DFT results

r2SCAN+rVV10 predicts that TlAg2SnBr8 (P-1, No. 2) has a net magnetic moment μ of 0.00 μB per atom.
r2SCAN+rVV10 predicts that amorphous silicon yttrium aluminum oxynitride (Si0.85Y0.09Al0.06O1.023N0.601) (remark: a learned potential made the glass) has a Cahill-Pohl minimum thermal conductivity at 300 K of 1.3 W/(m K), a Cahill-Pohl minimum thermal conductivity at high temperature of 1.6 W/(m K), a longitudinal sound velocity of 7.47 km s⁻¹ and a transverse sound velocity vt of 4.30 km s⁻¹.
r2SCAN shifted to the HSE06 gap + SOC gives PaOTeBr (R3m, No. 160) an ordinary index no at 589 nm (E ⊥ c) of 2.93 and a n (E ∥ c, λ = 589 nm) of 3.27.
r2SCAN+U gives Ba3CaFe2O9 (P63/mmc) an average net Bader charge per Ba atom of 1.61 e, an average net Bader charge per Ca atom of 1.56 e, an average net Bader charge per Fe atom of 1.97 e and an average net Bader charge per O atom of -1.15 e.